Computed values

We ran r²SCAN on Sc2TiO5 [Cmcm] (at 300 K) and found that its a-axis lattice thermal conductivity of a single 100 nm grain is 6.7 W/(m·K), its phonon thermal conductivity in the b direction inside one 100 nm grain is 5.2 W/(m·K) and its c-axis lattice thermal conductivity of a single 100 nm grain is 6.1 W/(m·K). When MnAuO3 [P21/m, no. 11] is calculated with r²SCAN+U, the bulk/shear modulus ratio is 2.06, the longitudinal wave velocity is 4.31 km/s, the S-wave velocity V_S is 2.34 km/s, the average sound speed v_avg is 2.61 km/s, the Debye temperature is 330 K and the lower limit of lattice thermal conductivity is 0.90 W/(m·K). We ran r²SCAN on RbAs4F13 [I-4, no. 82] and found that its EFG V_zz (Rb) is -4.28 ×10²¹ V/m², its asymmetry parameter of the electric field gradient at Rb is 0.00, its absolute value of the nuclear quadrupole coupling constant of rubidium is 13.8 MHz, its highest zero-field quadrupole resonance frequency of the Rb nuclei is 6.91 MHz, its EFG V_zz (As) is -26.9 ×10²¹ V/m² and its asymmetry parameter of the electric field gradient at As is 0.11. We ran r²SCAN+rVV10 on Pb2O3(10-2) [P21/c] with a Sr3P4(010) [Fdd2] overlayer and found that its work of separation is 1.75 J m⁻², its minimum atom–atom distance between film and substrate is 1.57 Å and its dipole-induced potential shift at the interface is -1.77 eV.